Simulation summary

crystal & space group & method & remark & total spin moment [μB/formula unit] \\
\hline
orthorhombic Ti$_3$Ga$_2$Sn & Immm & r²SCAN & - & 0.00 \\
rhombohedral TiIn$_3$O$_6$ & R3 & RPBE & - & 0.47 \\
Mg4TeSe3 & R-3m & r2SCAN+rVV10 & - & 0.00 \\
monoclinic caesium chromium triiodide & C2/c & r2SCAN+rVV10 & - & 0.00 \\
Cu3Au-type Pd$_3$Mn & - & GGA-PBE & other calculations of this phase find no net moment & 4.52 \\
tetragonal Nb$_3$As & P4$_2$/n & r2SCAN+rVV10 & - & 0.00 \\
trigonal TiCr$_5$Se$_6$ & P$\bar{3}$1m & r²SCAN & doubtful; another spin order may be lower & 18.03 \\
tetragonal Ag$_2$InAlTe$_4$ & I$\bar{4}$ & r²SCAN & - & 0.00 \\
Ti2ZnSb3 & P-4m2 & r²SCAN & the magnetic order is undecided & 0.00 \\
orthorhombic Cu$_2$In$_3$Sn & Fmm2 & r²SCAN & - & 0.00 \\
tetragonal FeIr$_2$Pt & I$\bar{4}$m2 & BLYP & - & 3.15 \\
rhombohedral AgCuF$_6$ & R$\bar{3}$ & r²SCAN & - & 0.00 \\